DFT results

formula, theory, remark, density (d) [g/cm^3], Young modulus [GPa], average cation coordination, mean bond length ⟨d⟩ [Å], ΔE_form [eV atom⁻¹]
"non-crystalline Al–Zr–O (29.9 at.% Al, 8.4 at.% Zr and 61.7 at.% O)", r2SCAN+rVV10, a learned potential made the glass, 3.825, 149.744, 5.069, 1.901, -3.321